Simulation summary

hybrid DFT (HSE06) run on tetragonal ordered Sn₀.₅Ge₀.₅O₂ [I4̄m2] finished: lattice constant a = 3.850 Å, lattice constant c = 9.658 Å, density = 5.923 g/cm³, mean distance to the nearest neighbour = 1.913 Å, mean distance from Ge to its 6 nearest neighbours = 1.921 Å
DFT (r2SCAN) run on monoclinic gold(III) phosphate [C2/c] finished: volume = 14 Å³ per atom
DFT (r2SCAN) run on tetragonal LuTiGe [P4/nmm] finished: bulk modulus = 100 GPa
DFT (LDA) run on orthorhombic BaMgS₂ [Pmmn] finished: hole mass (harmonic mean over directions) = 0.578 m_e
DFT (r2SCAN) run on SrCa(O2)2 [C2/m], (20-1) surface, ending in O over Sr and, on the other side, ending in O over Ca finished: mean surface energy = 0.68 J/m², mean tensile surface stress averaged over directions = 0.8 N/m
r²SCAN with HSE06 band edges run on cubic ordered In₀.₁₂₅Ga₀.₈₇₅As [F4̄3m], gallium vacancy (V_Ga), on the 24g position, fractional coordinates 0.0, 0.25, 0.25 finished: unpaired electrons (charge +1) = 0.00, unpaired electrons (charge -1) = 0.00, unpaired electrons (charge -2) = 1, unpaired electrons (charge -3) = 0.00
DFT (r2SCAN) run on trigonal NiPtSn₂ [P3̄m1] finished: interband ε2 (3 eV) = 14, interband ε2 (5 eV) = 7.9
MS-B86bl run on cubic TiRu₆Rh [Fm3̄m] finished: density of states within about 0.2 eV of the Fermi level = 0.963 states/eV per atom
DFT (r2SCAN) run on rhombohedral Mg₂Ti₅C₃ [R3̄m] finished: colour CIELAB (L*) = 71, colour CIELAB (a*) = 4, colour CIELAB (b*) = 2, colour CIELAB (C*) = 5
DFT (r2SCAN) run on tetragonal CaNiGe [I4₁md] finished: interband ε2 (3 eV) = 6.9, interband ε2 (5 eV) = 5.1
r²SCAN with spin–orbit coupling run on orthorhombic LiSb₃O₄Br₂ [Amm2] finished: valence spin splitting = 8 meV, conduction spin splitting = 77 meV, conduction spin splitting coefficient α = 0.82 eV Å
DFT (r2SCAN) run on orthorhombic SrPtCuGa₅ [Imm2] finished: elastic constant (C11) = 128 GPa, elastic constant (C12) = 62.7 GPa, elastic constant (C13) = 38.0 GPa, elastic constant (C22) = 146 GPa, elastic constant (C23) = 54.7 GPa, elastic constant (C33) = 144 GPa